At the vdW-DF3-opt1 level, VPd2Au (P4/mmm) (remark: without LO-TO splitting) shows a highest zone-center phonon frequency of 277 cm-1.

At the r2SCAN+U level, CaFeSnF6 (P42nm) shows a field gradient Vzz (Sn) of -8.78 ×10²¹ V/m² and a field gradient's asymmetry (Sn) of 0.60.

According to r2SCAN+rVV10, the hexagonal HfB2(10-11)/monoclinic Pt5Se4(001) interface has a work of separation of 1.89 J/m², a shortest distance across of 2.13 Å and a contact potential of -0.98 eV.

At the r2SCAN+rVV10 with HSE06 band edges level, P-3m1 BaMg2As2(0001) on P3121 BeF2(10-10) shows a valence offset (film less substrate) of 6.59 eV and a conduction offset (film less substrate) of -2.90 eV.

According to DFT (r2SCAN), La2Cu3Ga5 (P-4m2) has a resistivity times mean free path along worst axis of 28.2 ×10⁻¹⁶ Ω m².

According to DFT (r2SCAN), Y3Mg3Pt2Cu (P-62m) has a calculated band gap of 0.00 eV.

According to PET-MAD-S 1.6 (machine-learned potential), Ta4W2Ru3 (P-3m1) has a bulk modulus of 208 GPa.

At the r2SCAN+U level, Mg30ZnNiO32 (P4/mmm) shows an energy above hull of 4 meV/atom and a density of 3.81 g/cm³.

According to DFT (r2SCAN), CaAu2Si (Cmcm) has a bulk modulus of 88 GPa.

At the hybrid DFT (HSE06) level, LaF3 (Pmmn) shows a calculated band gap of 8.80 eV. Experiment gives LaF3 (P-3c1) a band gap of 10.0 eV (approximate value).

At the r2SCAN+rVV10 level, the PbFCl-type BaHCl(001)/PuBr3-type DyCl3(001) interface shows a work of separation of 0.15 J/m², a shortest distance across of 3.18 Å and an interface dipole of 0.28 eV.

At the DFT (r2SCAN) level, Ti6NbAl5 (P2/m) shows a volume of 16.3 Å³/atom.